Sr₂LaGa₁₁O₂₀ (Cm) / r²SCAN / elastic constant (C11): 149 GPa / elastic constant (C12): 70.5 GPa / elastic constant (C13): 78.8 GPa / elastic constant (C22): 211 GPa / elastic constant (C23): 98.2 GPa / elastic constant (C33): 226 GPa
bismuth diselenide (C2/m) / r2SCAN+rVV10 / elastic constant (C44): 6.2 GPa / elastic constant (C55): 22.7 GPa / elastic constant (C66): 10.0 GPa / elastic constant (C15): -3.5 GPa / elastic constant (C25): -1.6 GPa / elastic constant (C35): 2.8 GPa